First-principles data

| Formula | Space group | Case | Functional | Seebeck coefficient with 10¹⁹ holes per cm³ at 600 K by AMSET [μV/K] | Peak power factor with holes at 600 K by AMSET [μW/(cm K²)] | Peak power factor with holes at 600 K by AMSET along the best axis [μW/(cm K²)] | Ratio of the best axis's peak power factor with holes at 600 K by AMSET to the worst axis's at that doping | Peak figure of merit with holes at 600 K for an assumed lattice |
|---|---|---|---|---|---|---|---|---|
| SnCaN2 | Fd-3m, no. 227 | temperature: 600, bands: hse06, carriers: holes, doping: 19 | AMSET without the carriers' screening of phonons (r²SCAN's bands fitted to HSE06's, with spin-orbit coupling) | 556 | 22.0 | 22.0 | 1.0 | 1.00 |
| AlCdSbSe | R3m, no. 160 | temperature: 600, bands: hse06, carriers: holes, doping: 19 | AMSET without the carriers' screening of phonons (r²SCAN's bands fitted to HSE06's, with spin-orbit coupling) | 280 | 8.0 | 11.4 | 10.1 | 0.37 |
| BiMg3N | P63/mmc, no. 194 | temperature: 600, bands: hse06, carriers: holes, doping: 19 | AMSET without the carriers' screening of phonons (r²SCAN's bands fitted to HSE06's, with spin-orbit coupling) | 262 | 7.8 | 10.3 | 3.9 | 0.34 |
| ScInS2 | R-3m | temperature: 600, bands: hse06, carriers: holes, doping: 19 | AMSET without the carriers' screening of phonons (r²SCAN's bands fitted to HSE06's, with spin-orbit coupling) | 271 | 3.7 | 7.3 | 4.0 | 0.18 |